Calculations on HfMoSb₄ (space group Cm, #8) with HSEsol yield a crystal density of 9.54 g/cc and a ΔE vs. competing phases of -3 meV atom⁻¹.
Measurements on AlCuGeS4 (tetragonal) find a density of 3.4 g/cm³ (calculated from lattice parameters, X-ray). With DFT-HSE06, we obtain for AlCuGeS₄ (space group I4̄, #82) a calculated min. direct gap of 3.29 eV, a calculated band gap including spin-orbit coupling of 3.09 eV, a crystal density of 3.33 g/cc and a ΔE vs. competing phases of 15 meV atom⁻¹.
In the lab, Tb2O3 (Ia-3) shows an electronic permittivity of 4.5 (cubic C-type) and a refractive index of 1.964 (at 589 nm, only one index listed). With DFT-r2SCAN, we obtain for cubic terbium sesquioxide an electronic dielectric constant of 3.83, an ionic dielectric constant of 9.24, an index of refraction of 1.96, a refractive index anisotropy (Δn) of 0.000, a normal-incidence reflectivity from ε_∞ of 0.105 and an electronic polarisability of 8.81 Å³ per formula unit.
Calculations on ScMgAu (space group Pnma) with DFT-r2SCAN yield a DOS(E_F) (with SOC) of 0.45 per eV per atom.
With DFT-r2SCAN, we obtain for AgMnSe₂ (space group R3m, #160) (remark: without LO-TO splitting) a highest phonon wavenumber at q = 0 (without LO–TO splitting) of 234 cm-1.
With DFT-r2SCAN, we obtain for As₂CaGa₂O₇ (space group R32, #155) an elastic tensor component C11 of 141 GPa, an elastic tensor component C12 of 76.7 GPa, an elastic tensor component C13 of 31.1 GPa, an elastic tensor component C33 of 101 GPa, an elastic tensor component C44 of 13.8 GPa and an elastic tensor component C14 of 5.9 GPa.
With DFT-r2SCAN, we obtain for LaTa2Ru3 (space group P4/mmm) a calculated E_g of 0.00 eV.
With DFT-r2SCAN, we obtain for Ca₂N₅TaW (space group Cmc2₁, #36) a largest linear electro-optic coefficient of 4.02 pm/V, a largest product of the cubed refractive index and the Pockels coefficient of 64.9 pm/V and a maximum n³r/ε with ε along the applied field of 4.00 pm/V.
Calculations on CaSb₂Te₄ (space group R3̄m, #166) with r²SCAN+rVV10 yield a Sb 5s electron count per atom (filled states) of 1.9, a centre of gravity of the occupied Sb 5s states with respect to the top of the valence band of -8.93 eV, a Sb 5p electron count per atom (filled states) of 2.7, a Te 5s electron count per atom (filled states) of 1.9, a centre of gravity of the occupied Te 5s states with respect to the top of the valence band of -11.11 eV and a Te 5p electron count per atom (filled states) of 4.6.
Calculations on Ca₂Cl₆InK (space group R3, #146) with PET-MAD-S 1.6 (machine-learned potential) yield an arithmetic mean of the Voigt and Reuss shear moduli of 9.57 GPa, an isotropic Young's modulus in the Voigt–Reuss–Hill (VRH) scheme of 25.37 GPa, a second-order elastic constant C11 of 41.10 GPa, a second-order elastic constant C12 of 23.96 GPa, a second-order elastic constant C13 of 17.25 GPa and a second-order elastic constant C33 of 27.19 GPa.
With r²SCAN+rVV10, we obtain for the NiSb(0001) (P6₃/mmc)/CaH₂(001) (Pnma) interface a shortest interfacial contact distance of 1.52 angstrom and an interface dipole potential step ΔV of 2.03 eV.
With DFT-r2SCAN, we obtain for O₁₃Sc₂Zr₅ (space group R3, #146) (remark: signs depend on the cell's orientation) a d22 (SHG) of 0.26 pm/V, a d11 (SHG) of 0.25 pm/V, a d33 (SHG) of 0.16 pm/V and a d31 (SHG) of -0.09 pm/V.
Calculations on Cu5Sc5O13 (space group P1) with PBEsol+U yield an electronic dielectric constant of 11.9, an ionic dielectric constant of 18.5, an index of refraction of 3.44, a refractive index anisotropy (Δn) of 0.851, a normal-incidence reflectivity from ε_∞ of 0.302 and an electronic polarisability of 49.6 Å³ per formula unit.
Calculations on BeBr₄Na₂ (space group Pnma, #62) with DFT-HSE06 yield a calculated E_g of 5.92 eV.
With DFT-r2SCAN, we obtain for AuInSb₂ (space group P4̄m2, #115) a calculated E_g of 0.00 eV.
Calculations on the Bi₂Ru₂O₇(110) (Fd3̄m)/Sr₃BiN(110) (Pm3̄m) interface with r²SCAN+rVV10 yield a shortest interfacial contact distance of 2.42 angstrom.
Calculations on Ag₂Br₆MgRb₂ (space group C2/m, #12) with r²SCAN+rVV10 yield an electric field gradient V_zz at Mg of 1.00 ×10²¹ V/m², an EFG asymmetry (Mg) of 0.12, a Mg NQCC (absolute value) of 4.80 MHz and a frequency of the uppermost Mg NQR line of 1.44 MHz.
With r²SCAN+rVV10, we obtain for Ba4Rh2AgZn (space group P-6m2) an ε_2^inter(0.5 eV) of 47, an ε_2^inter(0.75 eV) of 33, an ε_2^inter(1 eV) of 21, an ε_2^inter(1.25 eV) of 12, an ε_2^inter(1.5 eV) of 10 and an ε_2^inter(2 eV) of 13.
With r²SCAN with spin-orbit coupling, we obtain for C₂PTa₃ (space group R3m, #160) a Fermi-surface-averaged spin splitting in r²SCAN of 54 meV.
With DFT-r2SCAN, we obtain for Ba₃Ca₂N₆Si₂ (space group C2/c, #15) (temperature: 300 K) a lattice contribution to the thermal conductivity of 2.6 W/mK, a phonon thermal conductivity of the isotopically pure crystal of 2.6 W/mK, a κ_ph with boundary scattering for 100 nm grains of 1.9 W/mK, a lattice thermal diffusivity α_L of 1.4 mm²/s, a C_V of 1.85 MJ/(m³ K) and a mode-heat-capacity-weighted average anharmonic linewidth as a percentage of frequency of 1.7.
Calculations on a Ga contact on Cd₂SeTe(001) with DFT-r2SCAN yield an interfacial energy per unit area (γ_int) of 0.353 J/m2.
Calculations on BaPdO3 (space group C2/m) with DFT (LDA) yield a calculated minimum direct band gap of 1.577 eV.
Calculations on CrRh₂ (space group Pnma, #62) with MACE-MPA-0 (machine-learned potential) (remark: without LO-TO splitting) yield a highest phonon wavenumber at q = 0 (without LO–TO splitting) of 224 cm-1.
Calculations on wurtzite-kesterite silver zinc tin sulfide with PBEsol+D3(BJ) yield a reciprocal of the direction-averaged inverse hole effective mass of 0.298 m₀.